First-principles data

Be<sub>0.875</sub>Zn<sub>0.125</sub>SiN<sub>2</sub> (Pna2<sub>1</sub>), randomly substituted solid solution; HSE06; calculated band gap with spin-orbit coupling: 6.39 eV
hexagonal AmTa<sub>4</sub>O<sub>11</sub> (P6<sub>3</sub>22); r2SCAN; calculated band gap with spin-orbit coupling: 0.00 eV
Ca(Lu<sub>0.25</sub>Al<sub>0.75</sub>)<sub>2</sub>O<sub>4</sub> (Pnma), randomly substituted solid solution; HSE06; calculated band gap with spin-orbit coupling: 5.81 eV; calculated gap bowing: 2.19 eV; bowing with spin-orbit coupling: 2.87 eV
Ge<sub>2.667</sub>Si<sub>0.333</sub>N<sub>4</sub> (P6<sub>3</sub>/m), randomly substituted solid solution; HSE06; calculated band gap with spin-orbit coupling: 3.97 eV